Calculated properties

Compound & Space group & Method & Result \\
\hline
Mg3HfNi4 & P4/mmm & DFT (r2SCAN) & convex hull distance ΔE_hull 108 meV/atom; cohesive energy Ec 3.95 eV per atom; total density of states (TDOS) at EF 0.42 per eV per atom; unrenormalized Sommerfeld coefficient γ0 7.92 mJ/(mol K²); density ρ 6.95 g/cm3; heat of formation with spin-orbit effects included -0.191 eV per atom \\
Ca3Y3Ni4 & Amm2 & DFT (r2SCAN) & convex hull distance ΔE_hull 128 meV/atom; cohesive energy Ec 3.86 eV per atom; total density of states (TDOS) at EF 0.71 per eV per atom; unrenormalized Sommerfeld coefficient γ0 16.6 mJ/(mol K²); density ρ 4.51 g/cm3 \\